Simulation summary

| Crystal | Symmetry | Functional | Result |
|---|---|---|---|
| zinc chromium rhodium oxide ZnCrRhO4 | Imma | r²SCAN+U | splitting between the top valence band and the next same-spin band 0.20 eV |
| CaAg(SeO3)2 | C2/c | DFT (r2SCAN) | splitting between the top valence band and the next same-spin band 0.01 eV |
| thallium neptunium oxide Tl2Np2O7 | C2/m | DFT (r2SCAN) | splitting between the top valence band and the next same-spin band 0.29 eV |
| strontium zinc cobalt oxide Sr12Zn2Co6O25 | C2/m | r²SCAN+U | splitting between the top valence band and the next same-spin band 0.03 eV |
| lithium thallium cobalt fluoride LiTl2CoF6 | Immm | r²SCAN+U | splitting between the top valence band and the next same-spin band 0.01 eV |
| copper palladium bromide CuPdBr4 | C2/m | r²SCAN+rVV10 | splitting between the top valence band and the next same-spin band 0.02 eV |
| Cs4MnSb2Br12 | R-3m | r²SCAN+U+rVV10 | splitting between the top valence band and the next same-spin band 0.15 eV |
| thallium gold bromide Tl2AuBr4 | P4/mmm | r²SCAN+rVV10 | splitting between the top valence band and the next same-spin band 0.56 eV |
| CsIrHBr6 | P1 | r²SCAN+rVV10 | splitting between the top valence band and the next same-spin band 0.04 eV |
| Ba2MnSi2O7Cl | P4bm | r²SCAN+U | splitting between the top valence band and the next same-spin band 0.00 eV |
| lanthanum copper manganese oxide La2CuMnO6 | C2/m | r²SCAN+U | splitting between the top valence band and the next same-spin band 0.22 eV |
| 2H-chromium diselenide | - | r²SCAN+rVV10 | splitting between the top valence band and the next same-spin band 0.00 eV |
| Pb5Cu2(CO3)(SO4)3(OH)6 | Pmn21 | r²SCAN+rVV10 | splitting between the top valence band and the next same-spin band 0.00 eV |
| KCeMgBr6 | P-31c | r²SCAN+U | splitting between the top valence band and the next same-spin band 0.00 eV; energy offset to the valence-band maximum of the other spin channel 1.40 eV |
| rubidium uranium fluoride Rb3UF7 | Cm | r²SCAN+U | splitting between the top valence band and the next same-spin band 0.07 eV |
| C24H16HgMn2N4S6Sb2 | P-1 | r²SCAN+rVV10 | splitting between the top valence band and the next same-spin band 0.00 eV |
| SrNi2(AsO4)2 | R-3 | r²SCAN+U | splitting between the top valence band and the next same-spin band 0.02 eV |
| Tl2Ag(CO3)2 | C2/m | DFT (r2SCAN) | splitting between the top valence band and the next same-spin band 0.34 eV |
| RbMnSbI6 | P312 | r²SCAN+U+rVV10 | splitting between the top valence band and the next same-spin band 0.00 eV |
| YFe2O4 | P-1 | r²SCAN+U | splitting between the top valence band and the next same-spin band 0.02 eV |
| Li4CrSbO6 | C2 | r²SCAN+U | splitting between the top valence band and the next same-spin band 0.04 eV |
| strontium rhodium ruthenium oxide Sr2RhRuO8 | P1 | DFT (r2SCAN) | splitting between the top valence band and the next same-spin band 0.01 eV |
| Na3NbBr7 | Cm | r²SCAN+rVV10 | splitting between the top valence band and the next same-spin band 1.32 eV |
| K3Na(NO3)2 | P-3m1 | DFT (r2SCAN) | splitting between the top valence band and the next same-spin band 1.79 eV |
| C26H24CuF2N4O8 | P-1 | r²SCAN+rVV10 | splitting between the top valence band and the next same-spin band 0.58 eV; energy offset to the valence-band maximum of the other spin channel 0.32 eV |
| CmTe2O5Br | I4/mmm | r²SCAN+rVV10 | splitting between the top valence band and the next same-spin band 0.00 eV |
| Sr3LaMn2Ti2O12 | P1 | r²SCAN+U | splitting between the top valence band and the next same-spin band 0.93 eV |
| K3Tl3MnO8 | R-3m | DFT (r2SCAN) | splitting between the top valence band and the next same-spin band 0.03 eV |
| SrZnMnSe3 | Cmcm | DFT (r2SCAN) | splitting between the top valence band and the next same-spin band 0.00 eV |
| CaLaCrTiO6 | Pc | r²SCAN+U | splitting between the top valence band and the next same-spin band 0.16 eV |
| copper palladium chloride Cu3PdCl8 | C2/m | r²SCAN+rVV10 | splitting between the top valence band and the next same-spin band 0.03 eV |
| chromium zirconium tantalum oxide CrZrTaO6 | P42nm | r²SCAN+U | splitting between the top valence band and the next same-spin band 0.00 eV |